First-principles data

Crystal & Symmetry & Theory & Net moment [μB per formula unit] \\
\hline
copper zirconium oxide Cu$_{2}$ZrO$_{4}$ & #88 & r2SCAN+rVV10 & 0.00 \\
titanium iron nitride Ti$_{2}$FeN & #194 & DFT (r2SCAN) & 1.1 \\